Calculated properties

* C8H6Br2HgN4 [P2_1/c, No. 14], positive charge carriers (holes): r2SCAN + SOC highest power factor over relaxation time (300 K) 11 ×10¹⁰ W/(m K² s), highest power factor over relaxation time (600 K) 23 ×10¹⁰ W/(m K² s), highest power factor over relaxation time (900 K) 27 ×10¹⁰ W/(m K² s)
* La2(HPO3)3 [Pnma]: r²SCAN bulk modulus 67 GPa